DFT results

compound; space group; system; theory; remark; result
AsB2Ir5Mg2; #127; -; DFT-r2SCAN; -; formation energy from the elements -0.46 eV/atom
H2O6STh; #62; -; DFT-r2SCAN; -; VB1–VB2 splitting 0.00 eV
Cu3O6Ru; #148; -; r2SCAN+U; -; Cu atomic magnetic moment μ(Cu) 0.64 μB
Cr2GaC; P63/mmc; neutral C vacancy, C-rich; DFT-r2SCAN; -; formation energy 1.69 eV
bulk Janus 2H-MoSSe; -; missing sulfur atom (VS); r2SCAN+rVV10 with HSE06 band edges; -; "ZPL energy for hole capture by the -1 charge state 1.00 eV; E_rel (h⁺ capture at q = -1) 0.07 eV; PL peak position for radiative hole capture by the -1 charge state 0.93 eV; PL FWHM (300 K, hole capture, initial charge -1) 0.14 eV"
devitrite (Ca3Na2O16Si6); -; missing oxygen atom (VO), 2i site at (0.28, 1.0, 0.98); r2SCAN with HSE06 band edges; further charges may be stable; "transition level (+2/0) above Ev 3.03 eV; transition level (+2/0) below Ec 3.06 eV"
Mg2CrF6; P42/mnm; -; r2SCAN+U; -; ΔE to next VB (same spin) 0.00 eV
F2H3K5; #12; -; DFT-r2SCAN; -; "distance to the convex hull 6 meV per atom; E_coh per atom 2.64 eV/atom; ρ 1.90 g/cc"